DFT results

When C<sub>11</sub>H<sub>11</sub>BrN<sub>2</sub>O<sub>2</sub> (P2<sub>1</sub>) is calculated with r2SCAN+rVV10 shifted to the HSE06 gap, the refractive index at 589 nm (at 41° from c) is 1.67, the refractive index at 589 nm (at 47° from a) is 1.80 and the refractive index at 589 nm (along b) is 1.81.

When cubic CsPbBr<sub>3</sub>(100) deposited on TiO<sub>2</sub>(100) (P4<sub>2</sub>/mnm) is calculated with r2SCAN+rVV10, the work of separation is 0.349 J/m², the shortest distance across is 2.81 Å and the interface dipole is -1.48 eV.

When Eu on Sr's site in BaSr2MgSi2O8 (P-3m1) is calculated with r2SCAN with HSE06 band edges (remark: Its formation energy is below zero at every Fermi level, so either the crystal takes up this defect in bulk, or a competing phase that would limit it isn't listed), the transition level above valence band (+1/0) is 2.67 eV and the transition level below conduction band (+1/0) is 3.99 eV.

We ran r2SCAN meta-GGA on Ti<sub>2</sub>AuZn<sub>3</sub> (Fmmm) and found that its plasma frequency is 2.76 eV, its rms Fermi velocity is 3.27 ×10⁵ m/s, its resistivity times mean free path is 22.2 ×10⁻¹⁶ Ω m², its lowest plasma frequency is 1.64 eV, its highest plasma frequency is 4.12 eV and its resistivity times mean free path along best axis is 10.5 ×10⁻¹⁶ Ω m².

We ran r2SCAN meta-GGA on Nb<sub>2</sub>MnRh<sub>3</sub> (Cmmm) and found that its reflectance (450 nm) is 60 %, its reflectance (550 nm) is 60 %, its reflectance (633 nm) is 60 % and its reflectance (650 nm) is 60 %.

We ran r2SCAN meta-GGA on Ta3W3B4 (Amm2) and found that its reflectance (450 nm) is 51 %, its reflectance (550 nm) is 52 %, its reflectance (633 nm) is 55 % and its reflectance (650 nm) is 56 %.

When Mo<sub>3</sub>Fe (Pm-3n) (j: 0.53, double counting: fixed, bands: r2scan, kelvin: 600) is calculated with r2SCAN+DMFT at 600 K with J = 0.53 eV and a fixed double counting, the magnetic ions' share of the states at the poorer edge of the gap by DMFT, taken as 0 if there is no gap or a wide band sets it is 0.00 %.

When ordered Sn<sub>0.5</sub>Ge<sub>0.5</sub> (P6<sub>3</sub>mc) is calculated with SCAN, the density of states within about 0.2 eV of the Fermi level is 0.030 states/eV per atom and the energy relative to the P21 structure is -93.22 meV/atom.

When KCrUO<sub>6</sub>(NO<sub>3</sub>) (P2<sub>1</sub>/c) is calculated with r2SCAN meta-GGA, the quadrupole coupling size (Cr) is 4.16 MHz, the highest NQR line (Cr) is 2.39 MHz, the field gradient Vzz (U) is 98.6 ×10²¹ V/m², the field gradient's asymmetry (U) is 0.15, the field gradient Vzz (N) is 0.64 ×10²¹ V/m² and the field gradient's asymmetry (N) is 0.21.

When Au<sub>3</sub>Ge<sub>2</sub> (P-1) is calculated with r2SCAN meta-GGA, the states at Fermi level with spin-orbit coupling is 0.31 per eV per atom.

When ZrTi2Pd4P4 (Pm) is calculated with r2SCAN meta-GGA, the permittivity at 633 nm (ε1) is 4.6 and the permittivity at 633 nm (ε2) is 22.

We ran PET-OMAD-S (machine-learned potential) on ordered Mg<sub>0.25</sub>Cd<sub>0.25</sub>Hg<sub>0.5</sub>Se (P3m1) (biaxially strained by -1% in the (0001) plane) and found that its volume is 27.7 Å³ per atom.